Simulation summary

PbO2 (C2/m) by r2SCAN -> unit cell volume 264.5 Å³, number of formula units Z 6
Cs₃As (cesium arsenide) (Fm3̄m, no. 225) by PBEsol -> cell volume V 655.9 Å³, number of atoms in the cell 16
SrAl2HfO6 (R3) by PBEsol -> unit cell volume (hexagonal axes) 315.3 Å³, number of formula units Z 3
EuBi₂Al₂O₇ (R32, no. 155) by PBE+U -> volume of the unit cell (hexagonal axes, 36 atoms) 621.4 Å³, volume per atom 17.26 Å³
Ru₂RhAg (P3m1, no. 156) by PBEsol -> unit cell volume (Z = 1) 56.74 Å³
Sr₃Cu₁₁ (Immm, no. 71) by r2SCAN -> volume of the unit cell 504.6 Å³, number of atoms in the cell 28, volume per atom 18.02 Å³
BaTaTe₃ (P6₃/mmc, no. 194) by r²SCAN+rVV10 -> conventional cell volume 320.7 Å³, number of formula units Z 2, volume per atom 32.07 Å³
B2 rhodium aluminide (Pm3̄m, no. 221) by r2SCAN -> cell volume (2 atoms) 26.38 Å³, volume per atom 13.19 Å³
rutile-type vanadium(II) fluoride by LDA -> unit-cell volume (6 atoms) 69.33 Å³
SiSn (P63mc) by r2SCAN -> unit cell volume (16 atoms) 435.4 Å³, volume per atom 27.21 Å³
Ru₃Si (Pmma, no. 51) by r2SCAN -> unit cell volume (Z = 12) 622.6 Å³, volume per atom 12.97 Å³
Bi₂HgF₈ (R3̄m, no. 166) by PBEsol -> cell volume (hexagonal axes) 439.9 Å³, number of formula units Z 3
Fe₂Pd (P3̄m1, no. 164) by EAM (force field) -> cell volume (Z = 2) 75.54 Å³
L12-ordered Cu₃Ag by r²SCAN+D3(BJ)-ATM -> volume of the conventional unit cell 51.26 Å³, number of atoms in the cell 4, volume per atom 12.82 Å³
chalcopyrite-type zinc silicon phosphide by HSEsol -> volume of the conventional unit cell 298.7 Å³, number of formula units Z 4, volume per atom 18.67 Å³
ordered W₀.₅Mo₀.₅Co₃ (P6̄m2, no. 187) by EAM (force field) -> volume of the unit cell 97.35 Å³, number of atoms in the cell 8
AuIn (Fm-3m) by PET-OMat-S (machine-learned potential) -> cell volume 191.4 Å³, number of formula units Z 4
monoclinic gallium oxide by LDA -> unit-cell volume 207.8 Å³, number of atoms in the cell 20
Mn₄ZnGaN₂ (P6̄m2, no. 187) by HSE06 (remark: doubtful) -> unit cell volume (Z = 1) 109.0 Å³
PtPdSi (P3m1, no. 156) by PBE -> unit cell volume (6 atoms) 93.34 Å³
CdSbO2Cl (P21/m) by r²SCAN+D4 -> unit cell volume 178.7 Å³, number of formula units Z 2, volume per atom 17.87 Å³
CaAg₂IrF₈ (P2/m, no. 10) by r2SCAN -> unit cell volume (12 atoms) 167.3 Å³
ZrSnS₄ (P4̄m2, no. 115) by PBE -> unit-cell volume 132.5 Å³, number of formula units Z 1, volume per atom 22.08 Å³
Ba₃Ga₃Si₂ (Cmcm, no. 63) by r2SCAN -> volume of the unit cell 916.2 Å³, number of formula units Z 4
Rb₂In₃ (I4/mmm, no. 139) by MACE-MPA-0 (machine-learned potential) -> unit-cell volume (Z = 4) 778.5 Å³
Rb₃Bi₂ZrTe₆ (C2/m, no. 12) by r²SCAN+rVV10 -> unit cell volume (24 atoms) 887.0 Å³
rock-salt rubidium hydride by r2SCAN -> unit cell volume 216.5 Å³, number of atoms in the cell 8
LaCu₃FeTc₃O₁₂ (R3̄, no. 148) by r²SCAN+U -> cell volume V (hexagonal axes, Z = 3) 642.6 Å³
gamma-copper(I) bromide (F4̄3m, no. 216) by PBEsol+D3(BJ) -> volume of the unit cell (8 atoms) 170.6 Å³
Hg3Zn2S5 (R3m) by r2SCAN -> conventional cell volume (hexagonal axes) 700.7 Å³, number of formula units Z 3
SnSi₅ (I4̄m2, no. 119) by PBEsol -> unit cell volume (Z = 2) 265.2 Å³, volume per atom 22.10 Å³
SnSi₃ (P4̄m2, no. 115) by PET-OMAD-S (machine-learned potential) -> unit cell volume 92.78 Å³, number of formula units Z 1